DFT results

DFT-PBEsol run on cubic cesium tin iodide finished: volume of the conventional unit cell = 233.5 Å³, number of formula units Z = 1
DFT (r2SCAN) run on ZnTeO4 (P2/c, monoclinic) finished: volume of the conventional unit cell = 133.8 Å³, number of formula units Z = 2
PET-OMat-S (machine-learned potential) run on KNbO3 (Amm2) finished: conventional cell volume (Z = 2) = 137.3 Å³
DFT-PBE run on YNbO4 (P21) finished: unit cell volume (12 atoms) = 147.3 Å³
DFT-PBEsol run on Ti4C3N (R-3m, rhombohedral) finished: unit-cell volume (hexagonal axes, 24 atoms) = 234.1 Å³, volume per atom = 9.755 Å³
LDA+SOC run on Zn5SSe2Te2 (I4mm) finished: unit cell volume (20 atoms) = 404.3 Å³
DFT (r2SCAN) run on YIr4B4 (P42/nmc, tetragonal) finished: unit-cell volume (18 atoms) = 214.9 Å³
LAK run on IrSb (P63/mmc) finished: volume of the conventional unit cell (Z = 2) = 80.82 Å³
DFT (r2SCAN) run on zinc selenide (Fm-3m, cubic) finished: cell volume = 150.2 Å³, number of atoms in the cell = 8
DFT-PBE run on Nd5Cr2C6 (R-3m, rhombohedral) finished: volume of the conventional unit cell (hexagonal axes) = 651.7 Å³, number of atoms in the cell = 39
DFT (r2SCAN) run on Pd2CuAg (R-3m) finished: conventional cell volume (hexagonal axes) = 176.3 Å³, number of formula units Z = 3, volume per atom = 14.69 Å³
r2SCAN+SOC run on Ti4Cu3 (P6/mmm, hexagonal) finished: volume of the unit cell (Z = 1) = 100.8 Å³, volume per atom = 14.41 Å³
DFT (r2SCAN) run on HfV2C2 (R-3m, rhombohedral) finished: unit cell volume (hexagonal axes, Z = 3) = 173.7 Å³, volume per atom = 11.58 Å³
DFT-PBE run on delta′-NbN (P63/mmc) finished: volume of the unit cell (4 atoms) = 42.85 Å³, volume per atom = 10.71 Å³
DFT (r2SCAN) run on HfCoGe2 (P4/nmm, tetragonal) finished: unit cell volume (Z = 2) = 124.9 Å³, volume per atom = 15.61 Å³
DFT (r2SCAN) run on Zn3SiAl (P63mc) finished: unit cell volume (Z = 2) = 148.5 Å³, volume per atom = 14.85 Å³
DFT (r2SCAN) run on Ru2TaSn (I4/mmm) finished: unit cell volume = 128.5 Å³, number of formula units Z = 2, volume per atom = 16.06 Å³
DFT (r2SCAN) run on Na3ScCl6 (R-3, rhombohedral) finished: unit cell volume (hexagonal axes) = 1525 Å³, number of formula units Z = 6
DFT (r2SCAN) run on CuAu-ordered copper indium sulfide finished: volume of the conventional unit cell = 84.85 Å³, number of formula units Z = 1, volume per atom = 21.21 Å³
DFT (r2SCAN) run on Cd3HgS3Se (Amm2, orthorhombic) finished: cell volume = 423.5 Å³, number of atoms in the cell = 16, volume per atom = 26.47 Å³
DFT (r2SCAN) run on Ca2FeCrO4 (I4/mmm, tetragonal) finished: unit cell volume = 194.2 Å³, number of formula units Z = 2
DFT-PBEsol run on Mo2IrO6 (P-3m1, trigonal) (remark: not the ground state) finished: unit-cell volume (Z = 1) = 87.87 Å³
DFT (r2SCAN) run on HgPt2O6 (Pnnm) finished: unit cell volume (Z = 2) = 207.0 Å³, volume per atom = 11.50 Å³
hybrid DFT (HSE06) run on HgScAu (P-62m, hexagonal) finished: unit cell volume (Z = 3) = 180.3 Å³
PET-OMAD-S (machine-learned potential) run on silver sulphide (Cmcm, orthorhombic) finished: unit cell volume (12 atoms) = 226.8 Å³, volume per atom = 18.90 Å³
PET-OMat-S (machine-learned potential) run on Nb2PtNi (P21/m, monoclinic) finished: unit-cell volume (8 atoms) = 124.7 Å³, volume per atom = 15.59 Å³
DFT (LDA) run on K2GeBr4 (C2/m, monoclinic) finished: cell volume V (14 atoms) = 403.2 Å³
DFT-PBEsol run on V5Ru4Pt (P4/mmm) finished: unit-cell volume (10 atoms) = 133.6 Å³
DFT-PBE run on Ni3Cu3Sn2 (Amm2, orthorhombic) finished: cell volume = 219.7 Å³, number of atoms in the cell = 16
DFT (r2SCAN) run on LiAg3O4 (Pm-3n, cubic) finished: volume of the conventional unit cell = 198.7 Å³, number of atoms in the cell = 16, volume per atom = 12.42 Å³
DFT (r2SCAN) run on MgO (P42/mnm) finished: volume of the unit cell (Z = 4) = 98.76 Å³
r2SCAN+U+rVV10 run on Cs2VCl5 (P4/mmm) finished: volume of the conventional unit cell = 258.2 Å³, number of formula units Z = 1